Simulation summary

Q: What does PBEsol give for Ca<sub>2</sub>AuIn<sub>3</sub> in Cm, no. 8 (remark: without LO-TO splitting)?
A: The top optical phonon is 186 cm⁻¹.

Task: estimate the HSE06 result for Rb<sub>3</sub>Ge<sub>2</sub>Br<sub>7</sub> in P2<sub>1</sub>/c, no. 14.
Answer: calculated least direct gap 3.69 eV and calculated band gap with spin-orbit coupling 3.58 eV

Q: What does r²SCAN give for CuZn<sub>3</sub>InS<sub>5</sub> in P1, no. 1?
A: The elastic constant (C44) is 30.7 GPa, the elastic constant (C55) is 26.4 GPa, the elastic constant (C66) is 26.6 GPa, the elastic constant (C14) is 0.0 GPa, the elastic constant (C15) is 0.0 GPa and the elastic constant (C16) is 0.0 GPa.

Task: estimate the r²SCAN result for NiCu<sub>3</sub>Ga in Cmcm, no. 63.
Answer: colour CIELAB (L*) 82, colour CIELAB (a*) 0.00, colour CIELAB (b*) 3 and colour CIELAB (C*) 3

Task: estimate the r2SCAN+U+rVV10 result for vanadium(III) oxide chloride in Pmmn, no. 59.
Answer: layer thickness between outermost nuclei 5.25 Å, layer strain when freed 0.0 %, layer spacing in the crystal 7.92 Å and shortest contact between layers 3.65 Å

Q: What does HSE06 + SOC give for holes in Mg2ZnTe3 in Cc?
A: The highest power factor over relaxation time (300 K) is 7.4 ×10¹⁰ W/(m K² s), the highest power factor over relaxation time (600 K) is 20 ×10¹⁰ W/(m K² s) and the highest power factor over relaxation time (900 K) is 33 ×10¹⁰ W/(m K² s).

Task: estimate the r²SCAN result for RbNa2AuO2 in Pnnm (at 300 K).
Answer: frequency below which heat is carried in 100 nm grains (50%) 49 cm-1 and frequency below which heat is carried in 100 nm grains (90%) 205 cm-1

Q: What does r²SCAN give for La<sub>2</sub>C<sub>2</sub>Te in C2/c, no. 15?
A: The elastic constant (C11) is 112 GPa, the elastic constant (C12) is 53.0 GPa, the elastic constant (C13) is 45.1 GPa, the elastic constant (C22) is 89.6 GPa, the elastic constant (C23) is 50.1 GPa and the elastic constant (C33) is 102 GPa.

Q: What does r²SCAN give for Sc<sub>3</sub>Ag<sub>2</sub>In in P4/mmm, no. 123?
A: The elastic constant (C11) is 112 GPa, the elastic constant (C12) is 65.8 GPa, the elastic constant (C13) is 72.1 GPa, the elastic constant (C33) is 107 GPa, the elastic constant (C44) is 55.7 GPa and the elastic constant (C66) is 53.3 GPa.

Q: What does r²SCAN give for MgCo<sub>4</sub>As<sub>2</sub> in P4<sub>2</sub>/mnm, no. 136?
A: The magnetisation is 0.62 T and the spin polarisation at Fermi level is -10 %.

Task: estimate the r²SCAN result for AgZnScF<sub>6</sub> in P-31c, no. 163.
Answer: vibrational free energy (50 K) 45 meV/atom, vibrational free energy (100 K) 41 meV/atom, vibrational free energy (200 K) 25 meV/atom, vibrational free energy (298 K) 0.0 meV/atom, vibrational free energy (600 K) -117 meV/atom and vibrational free energy (1000 K) -330 meV/atom

Task: estimate the r²SCAN result for Sc<sub>3</sub>PdGe<sub>3</sub> in C2/m, no. 12.
Answer: field gradient Vzz (Pd) 4.54 ×10²¹ V/m², field gradient's asymmetry (Pd) 0.32, quadrupole coupling size (Pd) 72.4 MHz and highest NQR line (Pd) 21.3 MHz